First-principles data

formula & symmetry & functional & result \\
\hline
CoRh2Ir & I-4m2 & r2SCAN & unit-cell volume 106.6 Å³; number of atoms in the cell 8 \\
Li$_3$PS$_4$ & I$\bar{4}$3m & AM05 & unit cell volume 280.0 Å³; number of formula units Z 2 \\